## Ti<sub>2</sub>SnC MAX phase
r²SCAN results
λ: 0.27
Σλ_ν/λ for the three lowest phonon branches (ν = 1–3): 14 %
T<sub>c</sub>: 0.00 K
anisotropic T<sub>c</sub>: 0.00 K
phonon-enhanced Sommerfeld coefficient: 5.0 mJ/(K² mol of formula units)
Fermi-level density of states g(E<sub>F</sub>) summed over spin: 0.41 per eV per atom

## orthorhombic Sr<sub>4</sub>RhZn<sub>3</sub> in Pmm2
r²SCAN results
λ: 0.35
Σλ_ν/λ for the three lowest phonon branches (ν = 1–3): 30 %
T<sub>c</sub>: 0.00 K
anisotropic T<sub>c</sub>: 0.00 K
phonon-enhanced Sommerfeld coefficient: 14 mJ/(K² mol of formula units)
Fermi-level density of states g(E<sub>F</sub>) summed over spin: 0.55 per eV per atom

## tetragonal HfAg in P4/nmm
PBEsol + spin-orbit coupling results
λ: 0.25
Σλ_ν/λ for the three lowest phonon branches (ν = 1–3): 46 %
T<sub>c</sub>: 0.00 K
anisotropic T<sub>c</sub>: 0.00 K
phonon-enhanced Sommerfeld coefficient: 3.2 mJ/(K² mol of formula units)
Fermi-level density of states g(E<sub>F</sub>) summed over spin: 0.54 per eV per atom

## C14 Laves phase ThTc<sub>2</sub>
r²SCAN results
λ: 0.73
Σλ_ν/λ for the three lowest phonon branches (ν = 1–3): 31 %
T<sub>c</sub>: 2.6 K
anisotropic T<sub>c</sub>: 2.6 K
T<sub>c</sub>^McMillan: 3.0 K
Allen–Dynes T<sub>c</sub>: 3.1 K
measured: superconducting temperature 5.3 K (C-14)

## hexagonal LuV<sub>6</sub>Sn<sub>6</sub> in P6/mmm
PBEsol + spin-orbit coupling results
λ: 0.25
Σλ_ν/λ for the three lowest phonon branches (ν = 1–3): 48 %
T<sub>c</sub>: 0.00 K
anisotropic T<sub>c</sub>: 0.26 K
phonon-enhanced Sommerfeld coefficient: 9.9 mJ/(K² mol of formula units)
Fermi-level density of states g(E<sub>F</sub>) summed over spin: 0.26 per eV per atom